Simulation summary

Crystal & Symmetry & System & Method & Result \\
\hline
Ga$_{2}$BiP & #122 & carriers: holes & HSE06 & HSE06 hole effective mass along the lightest direction 0.17 m_e; HSE06 hole effective mass along the heaviest direction 0.37 m_e; assured m*$_{DOS}$,h (HSE06) 0.24 m_e; hole Fermi surface complexity factor (HSE06) 0.8; assured N$_{v}$*K* for holes (HSE06) 0.8; smallest HSE06-calculated vertical energy distance from the hole band to the next band near the VB edge 0.13 eV \\
Sn$_{2}$GeI$_{6}$ & #148 & carriers: holes & HSE06 & HSE06 hole effective mass along the lightest direction 0.95 m_e; HSE06 hole effective mass along the heaviest direction 1.19 m_e; valence-band DOS effective mass m$_{d}$* from HSE06 1.73 m_e; assured m*$_{DOS}$,h (HSE06) 1.73 m_e; hole Fermi surface complexity factor (HSE06) 2.0; assured N$_{v}$*K* for holes (HSE06) 2.0 \\